DFT results

Q: What does HSE06+D3 give for Pb2(BF4)F3 (Cm)?
A: The formation energy is -2.7 eV/atom.

Q: What does DFT-PBE give for NiAs-type CrTe (P6<sub>3</sub>/mmc)?
A: The formation energy is 0.0 eV/atom.

Q: What does DFT-HSE06 give for cesium thorium molybdenum oxide (Cs<sub>2</sub>ThMoO<sub>6</sub>) (Fm-3m)?
A: The formation energy is -2.4 eV/atom.

Task: estimate the r²SCAN+rVV10 result for cesium rubidium mercury chloride (CsRbHgCl<sub>4</sub>) (Ama2).
Answer: formation energy -1.7 eV/atom

Task: estimate the DFT-r2SCAN result for C14 Laves phase Mg<sub>2</sub>Ba.
Answer: formation energy -0.1 eV/atom
In experiments on it, the formation enthalpy is -6.4 kJ/mol (MgZn2 type (C14), 298 K).

Task: estimate the r²SCAN+rVV10 result for RbP<sub>4</sub>O<sub>6</sub>Br (P6/mmm).
Answer: formation energy -1.7 eV/atom

Q: What does DFT-PBE give for monoclinic TaRbO<sub>3</sub>?
A: The formation energy is -2.6 eV/atom.

Task: estimate the DFT (LDA) result for cadmium zinc oxide (CdZn<sub>3</sub>O<sub>4</sub>) (Cm).
Answer: formation energy -1.5 eV/atom

Task: estimate the DFT-PBE result for scandium ruthenium antimonide (Sc<sub>6</sub>RuSb<sub>2</sub>) (P-62m).
Answer: formation energy -0.7 eV/atom

Q: What does DFT-r2SCAN give for strontium indium nitride (Sr<sub>2</sub>InN) (Cmcm)?
A: The formation energy is -0.7 eV/atom.

Task: estimate the DFT-r2SCAN result for Li5Nb3O6F2 (Cm) (no spin).
Answer: formation energy -2.7 eV/atom

Task: estimate the PET-OMAD-S (machine-learned potential) result for Al<sub>2</sub>NbRu<sub>3</sub> intermetallic (P4/mmm).
Answer: formation energy -0.6 eV/atom